{"formula": "Ba2AgAu4Si3", "sg": "P-4m2, No. 115", "xc": "r²SCAN", "stiffness coefficient c11 [GPa]": 116, "stiffness coefficient c12 [GPa]": 59.2, "stiffness coefficient c13 [GPa]": 73.1, "stiffness coefficient c33 [GPa]": 118, "stiffness coefficient c44 [GPa]": 29.8, "stiffness coefficient c66 [GPa]": 21.3}
{"formula": "Li2TaNbRu2Si2", "sg": "P-4m2, No. 115", "xc": "r²SCAN", "formation energy per atom [eV/atom]": -0.6}